Computed values

Ag2V (Cmcm) | PBEsol+SOC (remark: not the ground state) | density of states N(E) averaged over approximately EF ± 0.2 eV 1.003 states/eV per atom | largest local magnetic moment (spin contribution) 1.528 Bohr magnetons | maximum absolute m_orb over all atomic sites 0.020 Bohr magnetons